Task: estimate the PBE0 result for a chlorine–vacancy defect pair (ClO–VO) in sapphire (alumina).
Answer: transition level above valence band (+3/+2) 3.71 eV, transition level above valence band (+2/+1) 3.93 eV and transition level above valence band (+1/0) 7.03 eV

Task: estimate the r²SCAN + spin-orbit coupling result for Ti3O3N2 in #63.
Answer: undoped conductivity over relaxation time (a, 900 K) 0.00010 ×10¹⁸ per Ω m s, undoped conductivity over relaxation time (b, 900 K) 2.9e-05 ×10¹⁸ per Ω m s and undoped conductivity over relaxation time (c, 900 K) 5e-05 ×10¹⁸ per Ω m s